DFT results

Crystal & Symmetry & System & Theory & Remark & Result \\
\hline
Ba$_{8}$IrPt$_{2}$Au & Cmmm, No. 65 & - & r2SCAN & - & plasma frequency 1.65 eV; rms Fermi velocity 3.63 ×10⁵ m/s; lowest plasma frequency 1.49 eV; highest plasma frequency 1.74 eV \\
La$_{6}$CuIn$_{2}$ & P$\bar{6}$2m, No. 189 & - & r2SCAN & - & bulk modulus 36 GPa \\
LaCo$_{6}$Zn$_{6}$ & Immm, No. 71 & - & r2SCAN & - & nearest neighbours (Co–Co) 2.44 Å; nearest neighbours (Co–Zn) 2.50 Å; nearest neighbours (Zn–Zn) 2.51 Å; nearest neighbours (La–Zn) 2.97 Å \\
Ti2PdIn & P4/mmm & - & r2SCAN & - & plasma frequency 4.21 eV; rms Fermi velocity 4.23 ×10⁵ m/s; resistivity times mean free path 12.6 ×10⁻¹⁶ Ω m²; lowest plasma frequency 3.63 eV; highest plasma frequency 4.47 eV; resistivity times mean free path along best axis 10.9 ×10⁻¹⁶ Ω m² \\
Sc6GeTe5 & C2/m & - & r2SCAN & - & field gradient Vzz (Ge) 0.38 ×10²¹ V/m²; field gradient's asymmetry (Ge) 0.79; quadrupole coupling size (Ge) 1.80 MHz; highest NQR line (Ge) 0.284 MHz \\
CdI2-type HfS$_{2}$ & - & +2.4% [1$\bar{1}$00] uniaxial strain & rev-vdW-DF2 & - & lowest optical phonon at the zone centre (negative if imaginary) 141.1 cm⁻¹; mean lattice thermal conductivity at 300 K 11.24 W/(m K); lattice thermal conductivity across the c axis at 300 K 15.27 W/(m K); lattice thermal conductivity along the c axis at 300 K 3.187 W/(m K); mean lattice thermal conductivity at 300 K with a single isotope of each element 11.31 W/(m K) \\
Ba$_{2}$GeAs$_{2}$ & P2$_{1}$/c, No. 14 & - & r2SCAN+rVV10 and r2SCAN & - & hole Frohlich coupling 0.903; hole polaron binding 17 meV; hole polaron mass 0.83 m_e; mean longitudinal polar phonon 19 meV \\
Ta2Ru6C & Fm-3m & - & r2SCAN & - & states at the Fermi level 0.46 per eV per atom \\
HgGa4Sb4Te & R3m & Sb on Te's site & r2SCAN+rVV10 with HSE06 band edges & - & transition level above valence band (0/-1) 0.02 eV; transition level below conduction band (0/-1) 0.55 eV \\
ordered CaHf$_{0.5}$Zr$_{0.5}$O$_{3}$ & P2$_{1}$/c, No. 14 & H$_\text{i}$ & HSE06 & further charges may be stable & transition level above valence band (+1/-1) 4.41 eV; transition level below conduction band (+1/-1) 1.44 eV \\
Ba8PdAg2 & C2/m & - & r2SCAN & - & shear modulus 5.6 GPa; Young's modulus 14.6 GPa; Poisson ratio 0.32; density 4.21 g/cm³; hydrostatic bulk modulus 13.2 GPa; universal anisotropy index 0.85 \\
Ag$_{2}$CdSiSeS$_{3}$ & Cm, No. 8 & calculated at 300 K & r2SCAN & - & median free path (heat carriers) 14 nm; median speed (heat carriers) 1.5 km/s; median lifetime (heat carriers) 8.3 ps \\
Ag2RuF6 & P4/mnc, #128 & 99Ru Mössbauer effect & r2SCAN & - & isomer shift against Ru metal (Ru) -0.34 mm/s; quadrupole coupling (Ru) 1.44 mm/s; field gradient Vzz (Ru) 18.6 ×10²¹ V/m²; field gradient's asymmetry (Ru) 0.00 \\
wurtzite InSb & P6$_{3}$mc, No. 186 & - & r2SCAN+rVV10 & may be too low, without LO-TO splitting & highest phonon frequency 183 cm-1 \\
InNbTe$_{2}$ & P$\bar{6}$m2, No. 187 & - & r2SCAN+rVV10 & - & field gradient Vzz (In) 0.80 ×10²¹ V/m²; field gradient's asymmetry (In) 0.00; quadrupole coupling size (In) 14.9 MHz; highest NQR line (In) 2.48 MHz; field gradient Vzz (Nb) -5.50 ×10²¹ V/m²; field gradient's asymmetry (Nb) 0.00 \\
SrSnO$_{2}$ & Pmmn, No. 59 & - & r2SCAN+rVV10 & - & field gradient Vzz (O) -5.07 ×10²¹ V/m²; field gradient's asymmetry (O) 0.62; quadrupole coupling size (O) 3.14 MHz; highest NQR line (O) 0.884 MHz \\
La$_{2}$ZnGa & Fm$\bar{3}$m, No. 225 & - & r2SCAN & - & electrons per atom (filled shells, La 5d) 2.4; band centre from the Fermi level (filled shells, La 5d) -1.69 eV; electrons per atom (filled shells, La 4f) 0.2; band centre from the Fermi level (filled shells, La 4f) -0.96 eV; electrons per atom (filled shells, Zn 3d) 9.9; band centre from the Fermi level (filled shells, Zn 3d) -7.27 eV \\
CuScSnTe3 & C2/m & - & r2SCAN+rVV10 & - & nearest neighbours (Cu–Te) 2.57 Å; nearest neighbours (Sc–Te) 2.89 Å; nearest neighbours (Sn–Te) 3.12 Å \\
MgCo$_{2}$Pb & P4/mmm, No. 123 & fixed MgCo$_{2}$Sn cell & PBEsol & - & mean distance to the nearest neighbour 2.615 Å; mean distance from the Pb site to its 14 nearest neighbours 2.788 Å \\
ordered Mg$_{0.5}$Zn$_{0.5}$S & Pmc2$_{1}$, No. 26 & calculated at 300 K & r2SCAN & - & lattice thermal conductivity (a) 16 W/(m K); lattice thermal conductivity (b) 12 W/(m K); lattice thermal conductivity (c) 14 W/(m K) \\
MnRh$_{6}$Sn & P4/mmm, No. 123 & - & r2SCAN & - & net magnetic moment 0.00 μB/atom \\
ordered InAs$_{0.8}$Sb$_{0.2}$ & R3m, No. 160 & +0.75% [11$\bar{2}$0] uniaxial strain & r2SCAN & - & lowest optical phonon at the zone centre (negative if imaginary) 28.61 cm⁻¹ \\
ordered Sn$_{0.75}$Ge$_{0.25}$ & P$\bar{4}$m2, No. 115 & - & Boltzmann transport with scattering in proportion to the density of states (r2SCAN's bands fitted to HSE06's, with spin-orbit coupling) & - & Seebeck coefficient without doping at 300 K, with scattering in proportion to the density of states -24 μV/K; Seebeck coefficient with 10²⁰ electrons per cm³ at 300 K, with scattering in proportion to the density of states -19 μV/K; Seebeck coefficient with 10²⁰ holes per cm³ at 300 K, with scattering in proportion to the density of states 5 μV/K \\
ordered CdGeAs$_{0.5}$P$_{1.5}$ & C2, No. 5 & - & r2SCAN & - & elastic constant (C46) 0.6 GPa \\